First-principles data

According to r2SCAN, La4Zr3O12 (R3, No. 146) has a unit cell volume (hexagonal axes, 57 atoms) of 821.9 Å³.

At the PET-OMat-S (machine-learned potential) level, MnBiFe2O6 (R3, No. 146) (remark: not the ground state) shows a unit cell volume (hexagonal axes, 30 atoms) of 357.6 Å³.

At the r2SCAN level, LiScAs2O7 (C2, No. 5) shows a unit cell volume of 273.9 Å³ and a number of formula units Z of 2.

According to r²SCAN+U, Fe2GaMoO6 (Pna21, No. 33) has a cell volume V of 444.0 Å³ and a number of atoms in the cell of 40.